| formula | symmetry | functional | result |
|---|---|---|---|
| tetragonal germanium disulfide | I-42d | r2SCAN+rVV10 | cell volume V 279.7 Å³; number of atoms in the cell 12 |
| MgHg3O4 | P3m1 | GGA-PBE | cell volume V (8 atoms) 133.9 Å³ |
| orthorhombic HfZr2N4 | Pnma | r²SCAN | cell volume V 344.1 Å³; number of atoms in the cell 28 |
| rhombohedral cadmium selenide (CdSe) | R3m | Stillinger-Weber (force field) | cell volume V (hexagonal axes, Z = 18) 996.5 Å³ |
| HfTi2N3 | P-3m1 | MACE-MPA-0 (machine-learned potential) | cell volume V 61.94 Å³; number of formula units Z 1 |
| cubic SrVO3 | Pm-3m | r²SCAN | cell volume V 56.12 Å³; number of atoms in the cell 5 |
| rhombohedral YMoF6 | R-3 | r2SCAN+U | cell volume V (hexagonal axes, 24 atoms) 428.9 Å³ |
| monoclinic LiSbSe2 | P2_1/m | GGA-PBE | cell volume V 198.2 Å³; number of atoms in the cell 8 |
| HZO (HfZrO4) | P2_1 | MACE-MPA-0 (machine-learned potential) | cell volume V 138.5 Å³; number of atoms in the cell 12 |
| V | Im-3m | r2SCAN+rVV10 | cell volume V (2 atoms) 26.32 Å³ |
| w-boron nitride | P6_3mc | PBE+D3(BJ) | cell volume V 23.52 Å³; number of formula units Z 2; volume per atom 5.879 Å³ |
| tetragonal Mg2HfZrRh2Ga2 | P-4m2 | PET-OMat-S (machine-learned potential) | cell volume V 137.5 Å³; number of formula units Z 1 |